First-principles data

According to r2SCAN+rVV10, Bi2ZnO4 [C2/m, No. 12] has a maximum acousto-optical figure of merit n⁶p²/(ρv³) for longitudinal sound waves of 48.20 10⁻¹⁵ s³/kg, a max. Brillouin FOM (n⁷p²/ρv) of 778.8 10⁻⁹ m² s/kg, a dn_avg/dP of 14.60 10⁻³ per GPa and a max. stress optical coefficient (SOC) of 21.67 per TPa.